Simulation summary

According to r2SCAN meta-GGA, tetragonal Y2Au2In (P4/mbm, No. 127) has a superconducting temperature at other mu star (0.10) of 1.8 K and a superconducting temperature at other mu star (0.16) of 0.74 K.